Simulation summary

At the r²SCAN level, Cu6 Ni1 Sc2 (#12) shows a reflectivity at 450 nm of 50 %, a reflectivity at 550 nm of 52 %, a reflectivity at 633 nm of 56 % and a reflectivity at 650 nm of 57 %. According to r2SCAN+rVV10, Bi1 Cu1 Sn1 Te3 (#11) has an average atomic basin volume of bismuth from Bader analysis of 26.8 Å^3, an average atomic basin volume of copper from Bader analysis of 15.6 Å^3, an average atomic basin volume of tin from Bader analysis of 26.4 Å^3 and an average atomic basin volume of tellurium from Bader analysis of 38.0 Å^3. At the r²SCAN level, N4 Ra1 Sr1 (#5) shows an orbital-resolved DOS at E$_{F}$ for Ra 6d (eV⁻¹ per Ra atom) of 0.079, an orbital-resolved DOS at E$_{F}$ for Sr 4d (eV⁻¹ per Sr atom) of 0.059 and an orbital-resolved DOS at E$_{F}$ for N 2p (eV⁻¹ per N atom) of 0.32. At the r2SCAN+rVV10 level, a (110) slab of C$_{15}$H$_{8}$O$_{2}$NF$_{3}$ (#9) shows a surface energy γ of 0.15 J m-2.